Simulation summary

BaCoRuP2 (space group No. 119) | r2SCAN | permittivity at 633 nm (ε1): 1.9 | permittivity at 633 nm (ε2): 14
La6SiP2S3 (space group No. 12) | r2SCAN+rVV10 | permittivity at 633 nm (ε1): 4.2 | permittivity at 633 nm (ε2): 4.2
BaMgPd2Zn2 (space group No. 164) | r2SCAN | permittivity at 633 nm (ε1): -9.6 | permittivity at 633 nm (ε2): 11
GdHg (space group No. 221) | r2SCAN | permittivity at 633 nm (ε1): -5.5 | permittivity at 633 nm (ε2): 15
Fe2CrGe (space group No. 216) | r2SCAN | permittivity at 633 nm (ε1): 1.2 | permittivity at 633 nm (ε2): 23
MnPt6Al (space group No. 123) | r2SCAN | permittivity at 633 nm (ε1): -0.21 | permittivity at 633 nm (ε2): 27
PtCu2Zn6 (space group No. 164) | r2SCAN | permittivity at 633 nm (ε1): -14 | permittivity at 633 nm (ε2): 16
Ni2B (space group No. 12) | r2SCAN | permittivity at 633 nm (ε1): -5.3 | permittivity at 633 nm (ε2): 20
LiPdAu2O4 (space group No. 12) | r2SCAN | permittivity at 633 nm (ε1): 6.8 | permittivity at 633 nm (ε2): 7.6
CaAu2Ga5 (space group Immm) | r2SCAN | permittivity at 633 nm (ε1): -12 | permittivity at 633 nm (ε2): 31
Sr2CuMnO3S (space group P4/nmm) | r2SCAN | permittivity at 633 nm (ε1): 5.3 | permittivity at 633 nm (ε2): 0.74
NaSn2As2 (space group R-3m) | r2SCAN+rVV10 | permittivity at 633 nm (ε1): 14 | permittivity at 633 nm (ε2): 11